{"compound": "AlCd2LiTe4", "space_group": "I-4", "method": "r2SCAN+rVV10", "distance to the convex hull [meV atom⁻¹]": 2, "cohesive energy [eV/atom]": 2.92, "crystal density [g/cc]": 5.02, "formation energy E_f calculated with spin–orbit coupling (SOC) [eV/atom]": -0.661}
{"compound": "Ag2F7Pd", "space_group": "C2/c", "method": "r2SCAN + SOC", "local orbital moment on Ag with [1 0 −0.35] as the spin quantisation axis [μB]": 0.017, "local orbital moment on Pd with [1 0 −0.35] as the spin quantisation axis [μB]": 0.002, "μ_orb of Ag (spins ∥ b) [μB]": 0.076, "μ_orb of Pd (spins ∥ b) [μB]": 0.002}
{"compound": "Sc2NiGa", "space_group": "P4/mmm", "method": "DFT (r2SCAN)", "nearest-neighbour Sc–Ni distance [Å]": 2.74, "nearest-neighbour Sc–Ga distance [Å]": 2.89}
{"compound": "B-O5Ta2", "system": "-1% biaxial strain in the (001) plane", "method": "HSE06+BSE", "remark": "doubtful: the reference from which the result counts may be unsound", "electron–hole binding energy of the lowest direct excitonic state [eV]": 0.564}